When recoil-free γ-ray resonance absorption by ruthenium-99 in full-Heusler Ru₂CrAl [Fm3̄m] is calculated with r2SCAN, the ruthenium isomer shift referenced to metallic ruthenium is -0.20 mm/s, the Mössbauer quadrupole coupling of ruthenium is 0.02 mm/s, the Vzz at the Ru nucleus is 0.21 ×10²¹ V/m² and the ηQ(Ru) is 0.37.

When recoil-free γ-ray resonance absorption by ruthenium-99 in WRuPt₄ [C2/m] is calculated with r2SCAN, the ruthenium isomer shift referenced to metallic ruthenium is -0.36 mm/s, the Mössbauer quadrupole coupling of ruthenium is -0.20 mm/s, the Vzz at the Ru nucleus is -2.59 ×10²¹ V/m² and the ηQ(Ru) is 0.47.

When recoil-free γ-ray resonance absorption by ruthenium-99 in Ru₂NbAl [P4/mmm] is calculated with r2SCAN, the ruthenium isomer shift referenced to metallic ruthenium is -0.24 mm/s, the Mössbauer quadrupole coupling of ruthenium is -0.32 mm/s, the Vzz at the Ru nucleus is -4.19 ×10²¹ V/m² and the ηQ(Ru) is 0.34.

When the 99Ru Mössbauer spectrum of ZrRuC [P-62m] is calculated with r2SCAN, the ruthenium isomer shift referenced to metallic ruthenium is -0.33 mm/s, the Mössbauer quadrupole coupling of ruthenium is 0.12 mm/s, the Vzz at the Ru nucleus is 1.58 ×10²¹ V/m² and the ηQ(Ru) is 0.57.